Computed values

At the r²SCAN level, N₂SrZr [R3̄m, no. 166] shows a lowest zone-center optical phonon frequency (negative if imaginary) of 83.11 1/cm, a directionally averaged linear coefficient of thermal expansion (CTE) at 300 K of 11.30 ×10⁻⁶ K⁻¹, a basal-plane linear expansion coefficient α_⊥ at 300 K of 12.47 ×10⁻⁶ K⁻¹, a linear thermal expansion coefficient parallel to the c axis at 300 K of 8.963 ×10⁻⁶ K⁻¹, an overall Grueneisen parameter (T = 300 K) of 2.351 and a constant-pressure heat capacity (Cp) at 300 K of 84.36 J/(mol K).
At the GGA-PBEsol level, Cd₂STe₂Zn [I4̄m2, no. 119] shows a lowest zone-center optical phonon frequency (negative if imaginary) of 36.81 1/cm, a directionally averaged linear coefficient of thermal expansion (CTE) at 300 K of 6.058 ×10⁻⁶ K⁻¹, an overall Grueneisen parameter (T = 300 K) of 0.661, a constant-pressure heat capacity (Cp) at 300 K of 143.94 J/(mol K) and an entropy at 298.15 K of 250.62 J/(mol K).
At the GGA-PBEsol level, hR24-tungsten triboride (WB3) [R3̄m, no. 166] shows a lowest zone-center optical phonon frequency (negative if imaginary) of 191.4 1/cm, a directionally averaged linear coefficient of thermal expansion (CTE) at 300 K of 3.711 ×10⁻⁶ K⁻¹, an overall Grueneisen parameter (T = 300 K) of 1.252, a constant-pressure heat capacity (Cp) at 300 K of 58.52 J/(mol K) and an entropy at 298.15 K of 46.68 J/(mol K).
At the GGA-PBEsol level, CuPd₂ [I4/mmm, no. 139] shows a lowest zone-center optical phonon frequency (negative if imaginary) of 130.2 1/cm, a directionally averaged linear coefficient of thermal expansion (CTE) at 300 K of 11.28 ×10⁻⁶ K⁻¹, an overall Grueneisen parameter (T = 300 K) of 2.159, a constant-pressure heat capacity (Cp) at 300 K of 74.73 J/(mol K) and an entropy at 298.15 K of 103.80 J/(mol K).
According to r²SCAN, AgGaMg₂Te₄ [I4̄2m, no. 121] has a lowest zone-center optical phonon frequency (negative if imaginary) of 40.07 1/cm, a directionally averaged linear coefficient of thermal expansion (CTE) at 300 K of 6.944 ×10⁻⁶ K⁻¹, an overall Grueneisen parameter (T = 300 K) of 0.703, a constant-pressure heat capacity (Cp) at 300 K of 191.12 J/(mol K) and an entropy at 298.15 K of 331.68 J/(mol K).
At the GGA-PBEsol level, CuHg2InTe4 [I-42m] shows a lowest zone-center optical phonon frequency (negative if imaginary) of 31.16 1/cm, a directionally averaged linear coefficient of thermal expansion (CTE) at 300 K of 6.516 ×10⁻⁶ K⁻¹, an overall Grueneisen parameter (T = 300 K) of 0.714, a constant-pressure heat capacity (Cp) at 300 K of 195.52 J/(mol K) and an entropy at 298.15 K of 385.60 J/(mol K).
According to PET-OMAD-S (machine-learned potential), Sn2PbSiO8 [C2/m] has a lowest zone-center optical phonon frequency (negative if imaginary) of 90.92 1/cm, a directionally averaged linear coefficient of thermal expansion (CTE) at 300 K of 6.162 ×10⁻⁶ K⁻¹, an overall Grueneisen parameter (T = 300 K) of 1.196, a constant-pressure heat capacity (Cp) at 300 K of 222.4 J/(mol K) and an entropy at 298.15 K of 211.9 J/(mol K).
At the GGA-PBEsol level, IrSbTe [P2₁3, no. 198] shows a lowest zone-center optical phonon frequency (negative if imaginary) of 90.66 1/cm, a directionally averaged linear coefficient of thermal expansion (CTE) at 300 K of 6.362 ×10⁻⁶ K⁻¹, an overall Grueneisen parameter (T = 300 K) of 1.486, a constant-pressure heat capacity (Cp) at 300 K of 71.85 J/(mol K) and an entropy at 298.15 K of 102.87 J/(mol K).
At the GGA-PBEsol level, cubic perovskite BaNbO₃ [Pm3̄m, no. 221] (under 5 GPa pressure) shows a lowest zone-center optical phonon frequency (negative if imaginary) of 142.2 1/cm, a directionally averaged linear coefficient of thermal expansion (CTE) at 300 K of 5.708 ×10⁻⁶ K⁻¹, an overall Grueneisen parameter (T = 300 K) of 1.423, a constant-pressure heat capacity (Cp) at 300 K of 101.40 J/(mol K) and an entropy at 298.15 K of 106.00 J/(mol K).
According to r²SCAN, Cd₂O₃Sr [P3̄m1, no. 164] has a lowest zone-center optical phonon frequency (negative if imaginary) of 89.90 1/cm, a directionally averaged linear coefficient of thermal expansion (CTE) at 300 K of 12.41 ×10⁻⁶ K⁻¹, a basal-plane linear expansion coefficient α_⊥ at 300 K of 11.40 ×10⁻⁶ K⁻¹, a linear thermal expansion coefficient parallel to the c axis at 300 K of 14.44 ×10⁻⁶ K⁻¹, an overall Grueneisen parameter (T = 300 K) of 1.827 and a constant-pressure heat capacity (Cp) at 300 K of 135.42 J/(mol K).
According to PET-OMAD-S (machine-learned potential), Al₂InN₄Sc [P2/m, no. 10] has a lowest zone-center optical phonon frequency (negative if imaginary) of 150.4 1/cm, a directionally averaged linear coefficient of thermal expansion (CTE) at 300 K of 8.465 ×10⁻⁶ K⁻¹, an overall Grueneisen parameter (T = 300 K) of 1.829, a constant-pressure heat capacity (Cp) at 300 K of 151.20 J/(mol K) and an entropy at 298.15 K of 124.96 J/(mol K).
At the GGA-PBEsol level, FeAs2 [Pnnm] (at 2 GPa) shows a lowest zone-center optical phonon frequency (negative if imaginary) of 129.7 1/cm, a directionally averaged linear coefficient of thermal expansion (CTE) at 300 K of 7.144 ×10⁻⁶ K⁻¹, an overall Grueneisen parameter (T = 300 K) of 1.406, a constant-pressure heat capacity (Cp) at 300 K of 67.62 J/(mol K) and an entropy at 298.15 K of 74.91 J/(mol K). When FeAs2 (loellingite, Pnnm) at ambient pressure is measured, the standard entropy is 80.06 J/(mol K) (298 K). When FeAs2 (löllingite, Pnnm) at ambient pressure is measured, the heat capacity is 74.4 J/(mol K) (natural mineral).
According to GGA-PBEsol, W3Cr [Pm-3n] has a lowest zone-center optical phonon frequency (negative if imaginary) of 105.9 1/cm, a directionally averaged linear coefficient of thermal expansion (CTE) at 300 K of 4.718 ×10⁻⁶ K⁻¹, an overall Grueneisen parameter (T = 300 K) of 1.656, a constant-pressure heat capacity (Cp) at 300 K of 95.36 J/(mol K) and an entropy at 298.15 K of 125.72 J/(mol K).
At the PET-OMAD-S (machine-learned potential) level, TiW₃ [P4/mmm, no. 123] shows a lowest zone-center optical phonon frequency (negative if imaginary) of 134.0 1/cm, a directionally averaged linear coefficient of thermal expansion (CTE) at 300 K of 5.811 ×10⁻⁶ K⁻¹, an overall Grueneisen parameter (T = 300 K) of 1.677, a constant-pressure heat capacity (Cp) at 300 K of 94.56 J/(mol K) and an entropy at 298.15 K of 129.36 J/(mol K).
According to PET-OMAD-S (machine-learned potential), SiO2 [I41/amd] has a lowest zone-center optical phonon frequency (negative if imaginary) of 336.0 1/cm, a directionally averaged linear coefficient of thermal expansion (CTE) at 300 K of 3.569 ×10⁻⁶ K⁻¹, an overall Grueneisen parameter (T = 300 K) of 0.875, a constant-pressure heat capacity (Cp) at 300 K of 43.62 J/(mol K) and an entropy at 298.15 K of 29.142 J/(mol K). As measured, SiO2 (alpha, P3121) has a heat capacity of 44.43 J/(mol K) (298 K). As measured, SiO2 (amorphous) has a linear thermal expansion coefficient of 0.5 10⁻⁶/K (300 K). As measured, SiO2 (phase not stated) has a standard entropy of 41 J/(mol K) (298 K, crystalline). As measured, SiO2 (quartz, P3121) has a Grüneisen parameter of 0.675 (298 K).
At the GGA-PBEsol level, BaO₆Pt₃ [Cmmm, no. 65] shows a lowest zone-center optical phonon frequency (negative if imaginary) of 74.26 1/cm, a directionally averaged linear coefficient of thermal expansion (CTE) at 300 K of 5.333 ×10⁻⁶ K⁻¹, an overall Grueneisen parameter (T = 300 K) of 1.127, a constant-pressure heat capacity (Cp) at 300 K of 197.3 J/(mol K) and an entropy at 298.15 K of 216.7 J/(mol K).